Computed values

Task: estimate the HSE result for NaLaHfO4 in P4/nmm (on the lattice of NaLaTiO4).
Answer: calculated band gap 4.76 eV